DFT results

Cs2Te2 in Pbam, orthorhombic, F-for-Te substitution
functional: r2SCAN+rVV10 with HSE06 band edges
spectral width of the emission at T = 300 K (e⁻ capture, initial q = 0): 0.35 eV

BaZnF6 in R-3m
functional: r2SCAN
hull distance: 75 meV atom⁻¹
E_coh: 3.61 eV/atom
mass density: 4.68 g/cc

Ba2HfP2N6 in R-3m, rhombohedral
functional: r2SCAN
high-frequency relative permittivity: 5.51
phonon contribution to the static permittivity: 13.3
RI: 2.35
Δn: 0.358
optical reflectivity at photon energies below E_g: 0.162
optical polarizability: 23.7 Å³ per formula unit

BaSr2Al2P4 in C2/m, monoclinic
functional: r2SCAN+rVV10
ratio of bulk modulus to shear modulus: 1.58
longitudinal acoustic velocity: 4.63 km/s
transverse sound velocity: 2.71 km/s
mean sound velocity v_m: 3.01 km/s
Debye temp.: 298 K
minimum lattice thermal conductivity κ_min: 0.62 W/(m·K)

K2Ca2BiAs in P4mm, +1.5% biaxial strain in the (001) plane, other dimensions held
functional: r2SCAN
remark: without LO-TO splitting
maximum zone-center phonon frequency (no LO-TO splitting): 203 cm-1

CdSiAs2(110) covered by Bi2GeO5(110)
functional: r2SCAN+rVV10
work of separation (WoS): 1.24 J/m2
shortest film–substrate distance: 1.62 Å
interface dipole Δ: -1.85 eV

GdDyH2I4 in P-6m2, hexagonal
functional: HSE06
remark: 4f levels left out
computed band gap: 3.67 eV

LaYPS in R3m, rhombohedral, Te-for-S substitution, 1 of 7 replaced
functional: r2SCAN
density of electronic states g(E) within roughly 0.4 eV on either side of the Fermi level: 0.353 states/eV per atom

Al2SnOBr6 in P21/c
functional: r2SCAN+rVV10
formation energy from the elements: -1.48 eV/atom

Na2Ti(PO4)2 in P-3
functional: r2SCAN + spin-orbit coupling
spin-orbit-induced spin splitting in the valence band: 0.00 meV
valence-band linear Rashba/Dresselhaus spin-splitting coefficient: 0.00 eV Å
magnitude of the conduction-band spin splitting: 0.00 meV
CB spin-splitting coefficient α: 0.00 eV Å

Ba5Ru2O10(10-10) surface in P6_3/mmc, hexagonal, top layer half a layer of Ba4O2, then 2 O, from the bulk band edges
functional: HSE06
conduction band minimum below the vacuum level: 1.61 eV

C18H18Br2N2 in P2_1/c, monoclinic
functional: r2SCAN + spin-orbit coupling
spin-orbit-induced spin splitting in the valence band: 0.00 meV
valence-band linear Rashba/Dresselhaus spin-splitting coefficient: 0.00 eV Å
magnitude of the conduction-band spin splitting: 0.00 meV
CB spin-splitting coefficient α: 0.00 eV Å

CaLa2Ni4Al2 in C2/m
functional: r2SCAN
average QTAIM atomic volume of Ca: 14.7 Å^3
average QTAIM atomic volume of La: 23.8 Å^3
average QTAIM atomic volume of Ni: 21.7 Å^3
average QTAIM atomic volume of Al: 13.6 Å^3

RbLiPu2Br8 in P2/m, monoclinic
functional: r2SCAN+rVV10 shifted to the HSE06 gap
energy at which direct absorption first reaches 1 per micrometre: 3.83 eV
computed absorption onset energy minus bandgap: 0.78 eV
energy at which direct absorption first reaches 10 per micrometre: 4.97 eV
direct optical absorption coefficient α at λ = 589 nm: 0.00 per μm
maximum theoretical PV efficiency for a 0.5-micrometer-thick absorber (direct absorption only): 1.1 %

Pd2Cu3Au in Cmmm, orthorhombic
functional: r2SCAN
computed band gap in the presence of spin-orbit coupling: 0.00 eV

NiAs-type palladium monotelluride, dilute In solute
functional: r2SCAN
remark: it replaces Te; with a chemical potential of -0.25 eV for the replaced atom
solution energy referenced to the solute's elemental chemical potential: -0.82 eV